- ordered Ga₀.₂₅Al₀.₇₅P (P4̄3m), phosphorus interstitial: HSE06 (remark: further charges may be stable) (3+/+) level relative to the valence band maximum 0.13 eV, (3+/+) level's depth below the conduction band minimum 2.18 eV, (+/-) level relative to the valence band maximum 1.35 eV, (+/-) level's depth below the conduction band minimum 0.97 eV
- Dy₃AgGeS₇ (P6₃), sulfur vacancy, crystallographic site 6c, frac. coords. [0.1, 0.58, 0.65]: HSE06 (remark: further charges may be stable; 4f levels left out) (2+/0) level relative to the valence band maximum 1.00 eV, (2+/0) level's depth below the conduction band minimum 1.93 eV
- Sr2ZnS3 (Pnma), Li on Zn's site: r2SCAN with HSE06 band edges (0/-) level relative to the valence band maximum 0.55 eV, (0/-) level's depth below the conduction band minimum 2.82 eV
- NaTa₃O₈ (Ibam), antisite sodium on the tantalum sublattice, 8j site at (0.24, 0.26, 0): HSE06 (+/-) level relative to the valence band maximum 1.70 eV, (+/-) level's depth below the conduction band minimum 2.53 eV
- ordered Cd₀.₈Zn₀.₂Te (R3m), interstitial hydrogen: r2SCAN+rVV10 with HSE06 band edges (+/-) level relative to the valence band maximum 0.89 eV, (+/-) level's depth below the conduction band minimum 0.68 eV
- Mg₂Cd₂TeSe₃ (C2), aluminum dopant on a magnesium site: r2SCAN+rVV10 with HSE06 band edges (+/0) level relative to the valence band maximum 2.35 eV, (+/0) level's depth below the conduction band minimum 0.04 eV
- MgSc₂S₄ thiospinel, magnesium interstitial: r2SCAN with HSE06 band edges (remark: further charges may be stable) (2+/+) level relative to the valence band maximum 2.53 eV, (2+/+) level's depth below the conduction band minimum 0.10 eV
- HfSiO₄ (I4₁/amd), nitrogen dopant on an oxygen site paired with a nitrogen dopant on an oxygen site: PBE0 (remark: the host may rearrange around N_O–N_O(+3)) (3+/2+) level relative to the valence band maximum 1.91 eV